Calculated properties

Compound	Space group	Theory	Remark	Result
orthorhombic Bi4GeO7Te	Pmc21	r²SCAN	-	magnetic moment 0.00 μB/formula unit
Rb2LiDyBr6	P4/mmm	GGA-PBEsol	another spin order may be lower	magnetic moment 5.0 μB per formula unit
triclinic RbAg2CeCl8	P-1	r2SCAN+rVV10	-	magnetic moment 0.00 μB per formula unit
Sr2CuP2O8	C2/m	PBEsol0	other calculations of this phase find no net moment	net moment 1.00 μB/formula unit
Sc15VRu8OsPt7	R3m	r²SCAN	-	magnetic moment 0.00 μB per formula unit
orthorhombic SrLaSc2O5F	Cmc21	r²SCAN	-	net moment 0.00 μB per formula unit
tetragonal MgAl2Te4	I-4	r2SCAN+rVV10	-	total spin moment 0.00 μB/formula unit
tetragonal HfCuGe2	P4/nmm	r2SCAN+rVV10	-	magnetic moment 0.00 μB per formula unit
monoclinic Mg3P8Te3	P21/m	r2SCAN+rVV10	-	net magnetic moment per formula unit 0.00 μB
rhombohedral FeF3	R-3c	rSCAN	-	total magnetic moment 0.00 μB/formula unit
cubic Fe2CoGa	F-43m	B3LYP	-	magnetic moment per formula unit 7.13 μB
hexagonal LiBa5Au	P-6m2	r²SCAN	-	magnetic moment 0.18 μB/formula unit